## Fe₃Zr₂Ge (112̄2) (P6₃/mmc)
r²SCAN results
E_surf: 2.2 J m-2

## Zn₅Cu₂Ba (Immm)
r²SCAN results
shear elastic modulus: 20.5 GPa
Young's modulus (Y): 53.8 GPa
Poisson's ratio (μ): 0.32
crystallographic density D_x: 6.66 g/cm3
K: 46.2 GPa
universal elastic anisotropy (A_U): 0.55

## CoLiNa₂F₆ (I4/m)
r2SCAN+U shifted to the HSE06 gap results
direct absorption onset at α = 1 μm⁻¹: 5.39 eV
computed absorption threshold measured from the band-gap energy: 0.12 eV
direct absorption onset at α = 10 μm⁻¹: 6.80 eV
direct absorption coefficient at 589 nm: 0.00 per μm
theoretical maximum power conversion efficiency of a 0.5 μm thick solar cell from direct absorption: 0.0 %

## CsKS (P6₃/mmc)
MACE-MPA-0 (machine-learned potential) results
V/N: 36 Å^3/atom

## SnRu₂Y₂ (Immm)
r²SCAN results
abs. cross section per particle volume (small sphere in water, 400–700 nm): 15 μm²/μm³
abs. cross section per particle volume (small sphere in water, 700–1350 nm): 4.9 μm²/μm³

## C₄H₁₂N₆NiS₂ (P2₁/c)
r2SCAN+rVV10 shifted to the HSE06 gap results
refractive index at 589 nm for light polarized along b: 1.78
principal refractive index at 589 nm (axis inclined 12° to c): 1.83
index of refraction at 589 nm along a principal axis tilted 19° from a: 1.95

## Ag₇BaF₁₂ (Im3̄)
r²SCAN results
μ_0M_s: 0.11 T
spin polarization at the Fermi level: -97 %

## ZrCoGe2 (P4/nmm)
r²SCAN results
plasma frequency: 3.92 eV
√⟨v_F²⟩: 4.70 ×10⁵ m/s
ρλ: 16.1 ×10⁻¹⁶ Ω m²
min. plasma freq.: 3.04 eV
largest principal plasma frequency: 4.30 eV
best-axis ρλ: 13.7 ×10⁻¹⁶ Ω m²

## RhRuGdGe₂ (I4̄m2)
HSE results
computed band gap: 0.0 eV

## Zr₆CBi (R3̄)
r²SCAN results
average partial charge on zirconium by Bader partitioning: 0.64 e
average partial charge on carbon by Bader partitioning: -2.37 e
average partial charge on bismuth by Bader partitioning: -1.47 e

## Sr2Zn4SnGe3 (P-4m2)
r²SCAN results
imaginary dielectric function ε_2 (interband only) at 0.5 eV: 42
imaginary dielectric function ε_2 (interband only) at 0.75 eV: 22
imaginary dielectric function ε_2 (interband only) at 1 eV: 12
imaginary dielectric function ε_2 (interband only) at 1.25 eV: 8.4
imaginary dielectric function ε_2 (interband only) at 1.5 eV: 7.8
imaginary dielectric function ε_2 (interband only) at 2 eV: 20

## dhcp La (P63/mmc)
r²SCAN results
width of the hyperbolic frequency range: 0.00 eV
avg. Im ε_inter for λ from 800 to 2500 nm: 57